Simulation summary

At the CHGNet 0.3.0 (machine-learned potential) level, zinc-blende cadmium sulfide shows a unit-cell volume (Z = 4) of 209.5 Å³ and a volume per atom of 26.19 Å³.

At the DFT-PBE level, SiGe (Pmma) shows a unit-cell volume of 88.47 Å³ and a number of formula units Z of 2.

According to DFT-PBEsol, MgZnTe2 (R3m) has a unit-cell volume (hexagonal axes) of 365.6 Å³ and a number of formula units Z of 3.

At the PBEsol+D3(BJ) level, Na3AsS4 (sodium thioarsenate) (Pmn2_1, orthorhombic) shows a unit-cell volume of 408.1 Å³ and a number of formula units Z of 2.

At the BEEF-vdW level, Hf2NbGe2 (P4/mbm, tetragonal) shows a unit-cell volume of 182.2 Å³, a number of atoms in the cell of 10 and a volume per atom of 18.22 Å³.

According to DFT-PBE, TaVMoSi6 (P2, monoclinic) has a unit-cell volume (9 atoms) of 123.5 Å³ and a volume per atom of 13.72 Å³.

At the PET-OMat-S (machine-learned potential) level, NbAu3 (P6_3/mmc, hexagonal) shows a unit-cell volume of 144.2 Å³ and a number of formula units Z of 2.

At the DFT-r2SCAN level, SrBePF (P4/nmm, tetragonal) shows a unit-cell volume of 130.7 Å³, a number of formula units Z of 2 and a volume per atom of 16.34 Å³.

According to AM05, Na2VBiO6 (R3) has a unit-cell volume (hexagonal axes, 30 atoms) of 392.5 Å³.

According to r2SCAN+rVV10, CaPbZnCl6 (P-31c, trigonal) has a unit-cell volume (18 atoms) of 472.3 Å³ and a volume per atom of 26.24 Å³.

At the mBEEF level, CsAgC2 (C2/m) shows a unit-cell volume (Z = 2) of 250.1 Å³.

According to PET-MAD-S 1.6+D3(BJ) (machine-learned potential), RuP3 (P-1, triclinic) has a unit-cell volume of 242.1 Å³ and a number of formula units Z of 4.

According to SevenNet-l3i5 (machine-learned potential), TiCo2 (I4_1/amd, tetragonal) has a unit-cell volume (24 atoms) of 293.3 Å³.

According to DFT-PBEsol, Na2PbGeTe2Se2 (Fmm2, orthorhombic) has a unit-cell volume of 868.5 Å³ and a number of atoms in the cell of 32.

At the DFT-PBEsol level, FeCoCd (P3m1, trigonal) shows a unit-cell volume (6 atoms) of 80.95 Å³.

At the r2SCAN+U level, NiCoTi2O6 (R3, rhombohedral) shows a unit-cell volume (hexagonal axes) of 306.3 Å³ and a number of atoms in the cell of 30.

According to DFT (LDA), MgCd2HgSSe3 (Pm, monoclinic) has a unit-cell volume of 206.5 Å³, a number of formula units Z of 1 and a volume per atom of 25.81 Å³.

At the DFT-r2SCAN level, HfTaC2 (Fd-3m) shows a unit-cell volume (64 atoms) of 750.1 Å³.

According to MACE-MPA-0 (machine-learned potential), BaYb2NiO5 (Immm, orthorhombic) has a unit-cell volume (18 atoms) of 238.0 Å³.

According to PET-MAD-S 1.6 (machine-learned potential), Nb2ZrC3 (P-3m1, trigonal) has a unit-cell volume of 70.81 Å³ and a number of atoms in the cell of 6.

At the OFR2 level, V3Fe4Ga (R-3m) shows a unit-cell volume (hexagonal axes, 24 atoms) of 275.3 Å³.

At the DFT-r2SCAN level, B2 nitinol shows a unit-cell volume of 26.68 Å³, a number of atoms in the cell of 2 and a volume per atom of 13.34 Å³.

At the DFT-PBEsol level, Fe2CoPdNi4 (P4/mmm, tetragonal) shows a unit-cell volume of 89.59 Å³ and a number of formula units Z of 1.

At the r2SCAN+rVV10 level, ReLi2Cl6 (R-3, rhombohedral) (remark: not the ground state) shows a unit-cell volume (hexagonal axes, 27 atoms) of 570.1 Å³ and a volume per atom of 21.11 Å³.

At the PBEsol+D3 level, wurtzite AlN (P63mc) shows a unit-cell volume of 41.64 Å³ and a number of formula units Z of 2.

According to DFT-r2SCAN, Ca2CdAs2 (Cmc2_1, orthorhombic) has a unit-cell volume of 509.6 Å³ and a number of atoms in the cell of 20.

At the DFT-r2SCAN level, Ca2YCu2Al7 (R-3m) shows a unit-cell volume (hexagonal axes, Z = 3) of 674.6 Å³.

According to DFT-PBEsol, HfZrO4 (HZO) (Pc, monoclinic) has a unit-cell volume of 132.4 Å³ and a number of atoms in the cell of 12.

At the vdW-DF2 level, bcc tungsten shows a unit-cell volume (2 atoms) of 34.18 Å³.

According to r2SCAN+rVV10, Sr2SbAs2 (P4/mbm, tetragonal) has a unit-cell volume (Z = 2) of 275.4 Å³.

According to DFT-HSE06, Mg2Cu3In (Cmmm) has a unit-cell volume (Z = 2) of 191.9 Å³ and a volume per atom of 15.99 Å³.

At the DFT-r2SCAN level, YRhPt2 (P4/mmm, tetragonal) shows a unit-cell volume of 67.28 Å³ and a number of formula units Z of 1.